{"compound": "BaPdNiAl", "space_group": "R3m, rhombohedral", "method": "BEEF-vdW", "average volume per atom [Å^3/atom]": 23.2}
{"compound": "Zr2SnSb3", "space_group": "P-4m2", "method": "r2SCAN", "DOS at the Fermi level (SOC included) [per eV per atom]": 0.31}